Computed values

We ran r2SCAN meta-GGA on La3CoAg2 [Cmmm] and found that its lanthanum 5d density of states at the Fermi energy per eV per lanthanum atom is 0.94, its lanthanum 4f density of states at the Fermi energy per eV per lanthanum atom is 0.094, its cobalt 3d density of states at the Fermi energy per eV per cobalt atom is 0.35 and its silver 4d density of states at the Fermi energy per eV per silver atom is 0.034.
When a substitutional Al impurity at the Mg site in MgCaSe<sub>2</sub> [R-3m, No. 166] (at the allowed chemical potentials that minimize its formation energy) is calculated with r2SCAN with HSE06 band edges, the E<sub>form</sub> (E<sub>F</sub> at midgap) is 0.64 eV.
When a-Y<sub>2</sub>O<sub>3</sub>-HfO<sub>2</sub>-SiO<sub>2</sub> (39.8 mol% SiO<sub>2</sub> and 20.5 mol% Y<sub>2</sub>O<sub>3</sub>, balance HfO<sub>2</sub>) is calculated with r2SCAN+rVV10 (remark: a learned potential made the glass), the gravimetric density is 5.624 g/cm3, the Young's modulus is 104.224 GPa, the mean number of nearest neighbours around a cation is 5.557, the bond length (mean) is 2.071 Å and the formation energy is -3.517 eV per atom.
When Na3Ba3AsP2 [P-62m] is calculated with r2SCAN+rVV10, the basal-plane hole effective mass is 0.96 m_e and the hole effective mass along the c axis is 0.21 m_e.
When Fe<sub>3</sub>Te [P4/nmm, No. 129] is calculated with r2SCAN meta-GGA, the V/N is 18.5 Å^3/atom.
When InAu<sub>3</sub>Ag<sub>2</sub> [Cmmm, No. 65] is calculated with r2SCAN meta-GGA (remark: metallic, and in good metals electrons carry most of the heat), the B/G is 6.73, the v<sub>l</sub> is 3.14 km/s, the shear-wave speed c<sub>s</sub> is 1.10 km/s, the average sound speed v<sub>avg</sub> is 1.26 km/s, the Θ<sub>D</sub> is 142 K and the minimum lattice thermal conductivity κ<sub>min</sub> is 0.43 W/(m K).
When antifluorite Mg2Sn [Fm-3m] (elements: metals) is calculated with r2SCAN+rVV10, the lowest energy change on exchanging the positions of two dissimilar atoms is 3.30 eV.
We ran r2SCAN meta-GGA on niobium(V) oxide [P-1, No. 2] and found that its calculated largest E<sub>g</sub> near the Fermi energy is 2.731 eV and its calculated occupied-unoccupied gap is 2.731 eV. In the lab, Nb2O5 (amorphous) shows a band gap of 3.4 eV.
When PbSrTe<sub>2</sub> [R-3m, No. 166] is calculated with HSE06 hybrid DFT, the calculated band gap E<sub>g</sub> is 2.14 eV.
We ran r2SCAN+rVV10 with HSE06 band edges on a substitutional Er impurity at the Cd site in Al<sub>4</sub>CdSb<sub>4</sub>S [R3m, No. 160] (at the allowed chemical potentials that minimize its formation energy) (remark: further charges may be stable) and found that its E<sub>form</sub> (E<sub>F</sub> at midgap) is 1.41 eV.
We ran r2SCAN+rVV10 on a film of CoPt(100) (P4/mmm) on Ta<sub>3</sub>N<sub>5</sub>(001) (Cmcm) and found that its closest atomic contact across the interface is 1.90 Å and its interface dipole potential is 0.82 eV.
We ran PBEsol+DMFT on Ni<sub>3</sub>Co [P-6m2, No. 187] (+1.5% equibiaxial strain in (0001), other strain components zero) and found that its max. long-lived d moment (PM state) is 1.086 Bohr magnetons, its maximum equal-time d-shell moment is 1.714 Bohr magnetons and its quasiparticle mass enhancement is 2.470.
When RhLi<sub>2</sub>H<sub>4</sub> [I4/mmm, No. 139] is calculated with r2SCAN meta-GGA, the wavelength of the reflectance dip is 720 nm and the reflectivity at the dip wavelength is 27 %.
We ran r2SCAN+rVV10 on PdCsCl<sub>3</sub> [Ibam, No. 72] and found that its hull distance is 48 meV/atom, its cohesive energy per atom is 3.22 eV per atom and its volumetric mass density is 3.86 g/cm3.
When Na2CeAcSe4 [P2/m] is calculated with r2SCAN+rVV10, the hull distance is 6 meV/atom, the cohesive energy per atom is 4.63 eV per atom, the volumetric mass density is 5.27 g/cm3 and the formation energy per atom including spin-orbit coupling is -1.966 eV per atom.
We ran r2SCAN meta-GGA on Pt<sub>3</sub>Co<sub>3</sub>Zr<sub>2</sub> [Pmmm, No. 47] and found that its volume magnetization μ<sub>0M</sub> is 0.26 T and its DOS spin polarization at E<sub>F</sub> is -80 %.
When SrAgC<sub>2</sub>O<sub>6</sub> [C2/c, No. 15] is calculated with r2SCAN meta-GGA (remark: has imaginary modes), the largest imaginary phonon frequency is -52 cm^-1.
When TiRaO<sub>3</sub> [Pm-3m, No. 221] is calculated with r2SCAN shifted to the HSE06 gap, the refractive index in the long-wavelength limit is 2.35, the high-frequency relative permittivity is 5.52, the 589 nm refractive index is 2.47, the Abbe number is 13, the direct absorption onset at α = 1 μm⁻¹ is 3.05 eV and the calculated absorption threshold measured from the band-gap energy is 0.01 eV.
We ran r2SCAN shifted to the HSE06 gap on NaBiC<sub>2</sub>O<sub>6</sub> [Pmc2<sub>1</sub>, No. 26] and found that its direct absorption onset at α = 1 μm⁻¹ is 5.75 eV, its calculated absorption threshold measured from the band-gap energy is 0.25 eV, its direct absorption onset at α = 10 μm⁻¹ is 6.19 eV, its direct optical absorption coefficient α at λ = 589 nm is 0.00 per μm and its photovoltaic efficiency limit of a 0.5 μm film from direct optical transitions is 0.0 %.
We ran GGA-PBEsol on NiIrNbMg [F-43m, No. 216] and found that its V/N is 14.6 Å^3/atom.
We ran r2SCAN meta-GGA on Sn<sub>2</sub>PdRh [Pmc2<sub>1</sub>, No. 26] and found that its EFG V<sub>zz</sub> (Rh) is 2.95 ×10²¹ V/m², its η<sub>Q</sub>(Rh) is 0.38, its EFG V<sub>zz</sub> (Pd) is 3.73 ×10²¹ V/m², its η<sub>Q</sub>(Pd) is 0.84, its magnitude of the Pd quadrupole coupling constant is 59.5 MHz and its position of the highest-frequency peak in the palladium NQR spectrum is 16.1 MHz.
When Bi3O2Se3 [I4/mmm] is calculated with r2SCAN and r2SCAN+rVV10 (remark: has imaginary modes), the static dielectric constant ε<sub>0</sub> is 116.0.
We ran r2SCAN meta-GGA on RbTlO2 [R-3m] and found that its O 2p electron count per atom (filled states) is 5.0 and its VBM-referenced center of mass of the occupied O 2p partial DOS is -1.39 eV.
When Rh<sub>7</sub>Yb<sub>4</sub>Sb<sub>6</sub> [Im-3m, No. 229] is calculated with r2SCAN meta-GGA, the mean net atomic charge of Yb from Bader analysis is 1.47 e, the mean net atomic charge of Rh from Bader analysis is -0.71 e and the mean net atomic charge of Sb from Bader analysis is -0.15 e.
We ran DD-RSH-CAM+SOC on ThOI<sub>2</sub> [Cm, No. 8] and found that its calculated band gap E<sub>g</sub> is 2.55 eV.
When SnInAu<sub>2</sub>Li<sub>4</sub> [P-4m2, No. 115] is calculated with r2SCAN meta-GGA, the K<sub>0</sub> is 63 GPa.
We ran GGA-PBEsol on LuNi₂Sb [P6₃/mmc] and found that its V/N is 16.4 Å^3/atom.
When CdAu<sub>3</sub> [I4/mmm, No. 139] is calculated with SCAN, the density of states within about 0.2 eV of the Fermi energy is 0.280 states/eV per atom and the average electron speed at the Fermi level is 13.58 10⁵ m/s.
We ran r2SCAN with spin–orbit coupling on p-type carriers in calcium titanium oxide [Cmcm, No. 63] and found that its (PF/τ)_max (300 K) is 12 ×10¹⁰ W/(m K² s), its (PF/τ)_max (600 K) is 29 ×10¹⁰ W/(m K² s) and its (PF/τ)_max (900 K) is 46 ×10¹⁰ W/(m K² s).
We ran r2SCAN+rVV10 with HSE06 band edges on Y<sub>2</sub>MoO<sub>6</sub>(010) (C2/c) on Sr<sub>2</sub>Si(001) (Pnma) and found that its valence band discontinuity ΔE<sub>v</sub> (positive if higher in Y<sub>2</sub>MoO<sub>6</sub>) is -2.88 eV and its conduction band discontinuity ΔE<sub>c</sub> (positive if higher in Y<sub>2</sub>MoO<sub>6</sub>) is -0.34 eV.
We ran r2SCAN meta-GGA on Sc6Zn3Al [P21/m] and found that its mean Sc Bader volume is 13.7 Å^3, its mean Zn Bader volume is 28.1 Å^3 and its mean Al Bader volume is 32.9 Å^3.
We ran r2SCAN meta-GGA on Rh<sub>8</sub>Cr [I4/mmm, No. 139] and found that its ε<sub>2</sub>^inter(0.5 eV) is 145, its ε<sub>2</sub>^inter(0.75 eV) is 95, its ε<sub>2</sub>^inter(1 eV) is 65, its ε<sub>2</sub>^inter(1.25 eV) is 55, its ε<sub>2</sub>^inter(1.5 eV) is 49 and its ε<sub>2</sub>^inter(2 eV) is 30.